LDA run on CaInSn4 (space group C2/m, No. 12) (remark: doubtful: it relaxed to a cell whose proportions differ from the given one's by over 8%) finished: cell volume (Z = 2) = 314.3 Å³